VFeCoGa (#216) (-0.8% biaxial strain in the (001) plane) was studied in PBEsol, where its near-Fermi-level density of states (DOS, window half-width ≈ 0.2 eV) equals 0.810 states/eV per atom, its average Fermi velocity equals 1.480 10⁵ m/s, its electron spin polarization in an energy window around E$_F$ equals 79.15 %, its largest single-site spin moment (m$_{max}$) equals 0.554 μ_B, its elastic strain energy equals 0.559 meV per atom and its direction-averaged in-plane stress σ$_{ip}$ (positive for tension) equals -0.946 GPa.

Within PBEsol, a (311) slab of L12 TaIr$_3$ (5.9 Å film) is found to have a near-Fermi-level density of states (DOS, window half-width ≈ 0.2 eV) of 1.114 states/eV per atom.

Within HSE06, Ba2RuCdO6 (Fm-3m) (on the lattice of Ba2RuZnO6) is found to have a near-Fermi-level density of states (DOS, window half-width ≈ 0.2 eV) of 0.461 states/eV per atom, an electron spin polarization in an energy window around E$_F$ of 100 % and a largest single-site spin moment (m$_{max}$) of 1.237 μ_B.

Within HSE06, Ti$_4$CoZn$_3$ (#123) is found to have a near-Fermi-level density of states (DOS, window half-width ≈ 0.2 eV) of 0.445 states/eV per atom.

Within r2SCAN+SOC, BaSrPdSi (#160) is found to have a near-Fermi-level density of states (DOS, window half-width ≈ 0.2 eV) of 0.613 states/eV per atom.

Pt$_2$Au$_3$ (#166) (+1% biaxial strain in the (0001) plane) was studied in LDA, where its near-Fermi-level density of states (DOS, window half-width ≈ 0.2 eV) equals 0.483 states/eV per atom.

Nb$_4$Ir$_5$Zn (#123) was studied in r²SCAN, where its near-Fermi-level density of states (DOS, window half-width ≈ 0.2 eV) equals 0.748 states/eV per atom.

Ta4GeSn3 (Cmmm) was studied in MGGAC, where its near-Fermi-level density of states (DOS, window half-width ≈ 0.2 eV) equals 0.514 states/eV per atom.